Within HSE, orthorhombic WPt (space group Pmma) (in the unit cell of TaPt) is found to have a DOS within ~0.2 eV of E_F of 0.463 states/eV per atom and an average v_F of 5.163 10⁵ m/s.
Within GGA-PBEsol, SnGe2SiO8 (space group P2/m) is found to have a lowest zone-center optical phonon frequency (negative if imaginary) of 143.3 cm⁻¹, an orientationally averaged electronic relative permittivity ε_r,∞ of 4.316 and a direction-averaged n(0) of 2.077.
Al on Zn's site in ZnMoTeO6 (space group P21212) was studied in r2SCAN+rVV10 with HSE06 band edges (remark: further charges may be stable), where its emission FWHM at 300 K for hole capture in charge state 0 equals 0.66 eV.
Within r²SCAN, tetragonal TaV2Ga (space group P4/mmm) is found to have a mean atoms-in-molecules (AIM) charge on Ta of -0.13 e, a mean atoms-in-molecules (AIM) charge on V of 0.49 e and a mean atoms-in-molecules (AIM) charge on Ga of -0.86 e.
Co6Al5Ge (space group Cmmm) was studied in r²SCAN, where its volume per atom equals 11.4 Å3/atom.
A Li substitutional on Ca (LiCa) in scheelite-type calcium selenate was studied in HSE, where its (+/-) defect level above the top of the valence band equals 1.14 eV and its (+/-) defect level below the bottom of the conduction band equals 4.64 eV.
A Sn substitutional on Sb (SnSb) in orthorhombic SbAsSe3 (space group Pnma) was studied in DD-RSH-CAM, where its (+/-) defect level above the top of the valence band equals 0.26 eV and its (+/-) defect level below the bottom of the conduction band equals 0.58 eV.
Within r2SCAN+rVV10, orthorhombic SrSn(010) on top of cubic GaSb(111)A is found to have a minimum distance across the interface d_min of 2.77 Å and an interface dipole barrier of -2.45 eV.
tetragonal AcPtAl4Si2 (space group P4/mmm) was studied in r²SCAN, where its V_zz(Ac) equals 12.1 ×10²¹ V/m², its asymmetry parameter η of the Ac EFG tensor equals 0.00, its V_zz(Al) equals 3.09 ×10²¹ V/m², its asymmetry parameter η of the Al EFG tensor equals 0.47, its absolute value of the nuclear quadrupole coupling constant of aluminum equals 10.9 MHz and its highest Al NQR frequency equals 3.16 MHz.
Within r²SCAN, CoIr2Ge4 (space group C2/m) is found to have a volume per atom of 16.3 Å3/atom.
Within r²SCAN, tetragonal cerium oxytelluride (space group I4/mmm) is found to have a pressure dependence ∂ν_i/∂P of the highest-frequency vibration of 5.4 cm-1/GPa, a Grüneisen parameter of the highest-frequency mode of 0.89, a minimum mode Grüneisen parameter for frequencies at or above 50 cm-1 of 0.4 and a bulk modulus of 69 GPa.
Electrons in the conduction band of trigonal Ba3HfSn2O9 (space group P-3m1) was studied in HSE06+SOC, where its max. power factor/τ (T = 300 K) equals 2.3 ×10¹⁰ W/(m K² s), its max. power factor/τ (T = 600 K) equals 6.4 ×10¹⁰ W/(m K² s) and its max. power factor/τ (T = 900 K) equals 11 ×10¹⁰ W/(m K² s).
monoclinic RbPuI4 (space group C2/m) was studied in r2SCAN+rVV10 shifted to the HSE06 gap, where its calculated excess of the optical onset over the energy gap equals 0.72 eV, its threshold energy for direct absorption of 10 per micrometer equals 4.91 eV, its direct optical absorption coefficient α at λ = 589 nm equals 0.00 per μm and its ideal PCE at 0.5 μm absorber thickness (direct transitions only) equals 2.8 %.
Within r²SCAN, monoclinic La2Ni7Al3 (space group P2/m) is found to have a Ni–Al nearest-neighbor distance of 2.45 Å, a nearest-neighbour Ni–Ni distance of 2.49 Å and a La–Ni nearest-neighbor distance of 2.81 Å.
Within AM05, the orthorhombic La6ZnIn5(010) surface (space group Cmmm) (d_slab = 16.4 Å) (remark: doubtful: it includes the strain energy of another functional's geometry) is found to have a surface formation energy of 0.85 J m⁻².
Within HSE, a C substitutional on N complexed with an interstitial Li atom (C_N–Li_i) in wurtzite gallium(III) nitride is found to have a (+/0) defect level above the top of the valence band of 0.29 eV and a (+/0) defect level below the bottom of the conduction band of 2.90 eV.